compound	space group	method	remark	result
Cu8In4Al4PTe15	P1, no. 1	HSEsol	-	magnetic moment 0.00 μB/formula unit
Hf3Ni2Si3	Cmcm	r²SCAN	-	total spin moment 0.00 μB per formula unit
MoMn2Al5	I4/mmm, no. 139	HSE06	another spin order may be lower	net magnetic moment 6.76 μB/formula unit
Zr3C2Cl2	R-3m, no. 166	r²SCAN	-	magnetic moment per formula unit 0.00 μB
Al2Ti5N3	R-3m, no. 166	r²SCAN	-	net magnetic moment 0.00 μB per formula unit
α-LiBi	-	r2SCAN+rVV10	-	magnetic moment 0.00 μB/formula unit
CoAg	P3m1, no. 156	r²SCAN	another spin order may be lower	magnetic moment 1.89 μB/formula unit
TmGaF6	Fm-3m, no. 225	r²SCAN	4f moments left out	magnetic moment per formula unit 0.00 μB
Na3InAl2F12	C2, no. 5	r²SCAN	-	net magnetic moment per formula unit 0.00 μB
Hf2MoTiO8	Pm	GGA-PBEsol	not the ground state	net magnetic moment 2.00 μB per formula unit
Hf24InSi15	Imm2, no. 44	r²SCAN	-	net moment 0.00 μB/formula unit
ZrTaB4	P6/mmm, no. 191	r²SCAN	-	magnetic moment per formula unit 0.00 μB